First-principles data

Q: What does r2SCAN give for MnAl3 (space group Pnma) (partner: Zn(0001))?
A: The W$_{adh}$ with Zn(0001) (DFT, r²SCAN) is 1.12 J/m^2, the ratio of work of adhesion to work of cohesion for the interface with Zn(0001) (DFT-r2SCAN) is 1.437 and the r²SCAN-calculated excess energy per unit area of the interface with Zn(0001) is 0.33 J/m^2.